DFT results

Calculations on TlFeO2 [Pnma] with r2SCAN+U yield a unit cell volume (16 atoms) of 268.0 Å³.
With PBE, we obtain for potassium hydride (KH) [Fm-3m] a unit cell volume of 185.0 Å³, a number of atoms in the cell of 8 and a volume per atom of 23.12 Å³.
With r²SCAN, we obtain for Cu3Ta4O12 [R3c] a volume of the conventional unit cell (hexagonal axes) of 1304 Å³, a number of atoms in the cell of 114 and a volume per atom of 11.44 Å³.
With LDA, we obtain for ordered BaZnSi0.5Sn0.5 [P-6m2] a cell volume (6 atoms) of 164.5 Å³ and a volume per atom of 27.42 Å³.
Calculations on Ti3Ni2Sn3 [P3m1] with r2SCAN+rVV10 yield a cell volume V of 146.7 Å³, a number of atoms in the cell of 8 and a volume per atom of 18.34 Å³.
Calculations on AlB2-type titanium diboride [P6/mmm] with PBEsol yield a volume of the unit cell of 25.15 Å³, a number of formula units Z of 1 and a volume per atom of 8.382 Å³.
With PBE, we obtain for CoAlNi2 [R3m] a unit-cell volume (hexagonal axes, Z = 3) of 139.6 Å³.
With GFN1-xTB (tight binding), we obtain for ordered W0.5Mo0.5S2 [P-3m1] (remark: doubtful: it relaxed to a cell whose proportions differ from the given one's by over 8%) a unit cell volume (12 atoms) of 207.5 Å³.
Calculations on In3Tl3AlAs7 [R3m] with PBEsol yield a cell volume (hexagonal axes) of 1186 Å³ and a number of atoms in the cell of 42.
With r2SCAN+rVV10, we obtain for HgZn2In4Se9 [C2] a unit cell volume (Z = 2) of 861.8 Å³.
Calculations on Ca3GaN3 [P6_3/m] with r²SCAN yield a unit cell volume (14 atoms) of 224.0 Å³.
With PBE, we obtain for K4LiAlF8 [C2/m] a volume of the unit cell (Z = 2) of 431.8 Å³.
With PBE, we obtain for HfZrSe4 [I-4m2] a volume of the unit cell of 325.1 Å³ and a number of formula units Z of 2.
Calculations on rock-salt zinc oxide [Fm-3m] with rigid-ion Morse (force field) yield a unit cell volume (Z = 4) of 72.43 Å³.
With PBE, we obtain for In3Ga2N4As [R3m] a unit cell volume (hexagonal axes, 30 atoms) of 497.5 Å³ and a volume per atom of 16.58 Å³.
Calculations on zinc-blende cadmium telluride with PBEsol yield a unit cell volume of 273.8 Å³, a number of atoms in the cell of 8 and a volume per atom of 34.23 Å³.